1. InGa3Al3P7 in R3m: r2SCAN lowest ω_opt(Γ) (< 0 if imaginary) 44.38 cm-1, c-axis component of the lattice thermal conductivity tensor at 300 K 17.10 W/(m·K)
2. 4H-SiC, antisite Si on the C sublattice complexed with interstitial F (Si_C–F_i): HSE06 pair binding energy (positive if bound) for Fermi level at the valence band maximum 2.43 eV, pair binding energy (positive if bound) for Fermi level in the middle of the gap 0.29 eV, pair binding energy (positive if bound) for Fermi level at the conduction band minimum 0.29 eV, pair binding energy (positive if bound) for neutral defects 1.50 eV
3. Ba4Ag5Au2 in P2/m: r2SCAN ωp 2.17 eV, rms band velocity at the Fermi level 5.04 ×10⁵ m/s, ρ0 × λ 60.8 ×10⁻¹⁶ Ω m², lowest plasma frequency ωp 1.56 eV, max. plasma freq. 2.86 eV, ρλ product along the best axis 38.1 ×10⁻¹⁶ Ω m²
4. Ca3MgO4 in Cmmm, Tb on Ca's site, site 4f at 0.25 0.25 0.5, in the growth that favours it most: r2SCAN with HSE06 band edges (remark: further charges may be stable) formation energy with the Fermi level at midgap -1.43 eV
5. RbCaCoBr5 in C2/c: r2SCAN+U+rVV10 electron density-of-states effective mass 23 m_0, conduction band effective density of states Nc at 300 K 2.8e+21 cm^-3, separation between the lowest conduction band and the next one of the same spin 0.00 eV, hole effective mass mp* 8.9 m_0, density of states effective mass of holes 11 m_0, Nv at 300 K 9.6e+20 cm^-3
6. Ba3La3YSe8 in R-3m: r2SCAN+rVV10 per-atom electron population of the occupied Ba(5p) states 6.0, centre of gravity of the occupied Ba 5p states with respect to the Fermi energy -14.35 eV, per-atom electron population of the occupied La(5d) states 1.9, per-atom electron population of the occupied La(4f) states 0.2, centre of gravity of the occupied La 4f states with respect to the Fermi energy -3.20 eV, per-atom electron population of the occupied Y(4d) states 1.8
7. SrCu2InS4 in I-42m: r2SCAN principal EFG component Vzz at the S site -10.2 ×10²¹ V/m², asymmetry parameter η of the S EFG tensor 0.11, modulus of the sulfur nuclear quadrupole coupling e²Qq/h 17.0 MHz, highest-frequency S NQR line 8.54 MHz
8. Cs3Li2Br3Cl2 in I4/mmm: r2SCAN+rVV10 shifted to the HSE06 gap zero-frequency electronic refractive index 1.66, ε_inf 2.76, index of refraction at 589 nm 1.69, long-wavelength birefringence 0.008, birefringence Δn at 589 nm 0.008, Abbe's number 42